DFT results

orthorhombic Ti₃Ta₃Ge₄ (space group Amm2) | DFT-r2SCAN | bare Drude plasma energy 2.91 eV | lowest bare plasma energy over all polarisations 2.75 eV | energy of the lowest-lying plasmon 19.69 eV | solar absorptance α_s (opaque) 45 % | T_vis of a 10 nm film 25 % | spectral extent of optical hyperbolicity 0.00 eV
tetragonal CsRbCaCl₄ (space group I4mm), (001) biaxial strain, ε = -1.2% | AM05 | atomic volume 34.4 A^3/atom
orthorhombic Al₂GeO₄ (space group Ama2) | DFT-r2SCAN | static dielectric constant κ 7.5
TiV3C2P2 (space group P3m1) | DFT-r2SCAN | calculated energy band gap 0.00 eV
tetragonal Ta₂Zn₃Al₁₄Ge (space group P4/nmm) | DFT-r2SCAN | bandwidth of hyperbolic dispersion 0.00 eV | C* (CIE L*C*h) 2 | L* 88 | CIELAB red–green component 1 | b* color value (+ yellow, − blue) 2 | lowest of the three principal plasma energies 1.74 eV
tetragonal SrMgGa₃ (space group I4̄m2) | DFT-r2SCAN | density of states at the Fermi energy 0.25 per eV per atom
CsCuGeTe2Se (space group P4cc), temperature: 300 | Boltzmann equation in PET-MAD, on a structure that the potential relaxed and DFT didn't | off-diagonal fraction κ_OD/κ_L at 300 K (phonon Boltzmann transport, MLFF) 57.69 % | four-phonon scattering fraction for heat-carrying phonons at 300 K (BTE, MLIP) 15.7 % | κ-weighted median phonon MFP (MLIP, BTE, 300 K) 2.7 nm | lattice contribution to the a-axis thermal conductivity at 300 K (MLFF + BTE) 0.21 W/m·K | κ_ph,b (300 K, MLIP + BTE) 0.21 W/m·K | c-axis lattice thermal conductivity at 300 K from the Boltzmann transport equation with a machine-learned potential 0.44 W/m·K
Sr₂YMoO₆ double perovskite | DFT-HSE06 | calculated direct band gap 1.39 eV
tetragonal TiNbPt₂ (space group P4/mmm) | DFT-r2SCAN | interband ε_2 at 0.5 eV 19 | interband ε_2 at 0.75 eV 21 | interband ε_2 at 1 eV 29 | interband ε_2 at 1.25 eV 37 | interband ε_2 at 1.5 eV 43 | interband ε_2 at 2 eV 26
RbNaRu2O8 (space group P2/c) | DFT-r2SCAN | electron effective mass m* 7.80 m0
trigonal Ca₂InGa₆ (space group P3̄m1) | DFT-r2SCAN | bare Drude plasma energy 5.13 eV | lowest bare plasma energy over all polarisations 3.67 eV | energy of the lowest-lying plasmon 12.95 eV | localized surface plasmon resonance quality factor −ε_1/ε_2 at 633 nm 0.56 | solar absorptance α_s (opaque) 29 % | T_vis of a 10 nm film 18 %
Al on a Si(110) substrate | r2SCAN with HSE06 band edges | electron barrier height 0.59 eV | hole barrier height 0.53 eV [experiment: Al on Si: Schottky barrier for electrons 0.72 eV (single crystal, (111) face, n-type, I-V), Schottky barrier for holes 0.58 eV (p-type, typical value)]